Crystal; Space group; System; Functional; Calculated band gap [eV]; observed
Zn2BiSb3; P21/c; -; r²SCAN; 0.3; -
C4H8N2S2; C2/c; at 2 GPa; HSE06+D3; 4.8; -
CuKF6; C2/m; -; HSE06; 2.5; -
BiAu7Ba2; P-4m2; -; HSE06; 0.0; -
C8H14N2O9; P21; -; r2SCAN+rVV10; 4.8; -
KScF4; C2/m; -; HSE06; 8.7; -
PbCrO4; P21/c; -; HSE06; 2.9; band gap = 2.3 eV
Ca2MoO5; I4mm; -; HSE06; 4.8; -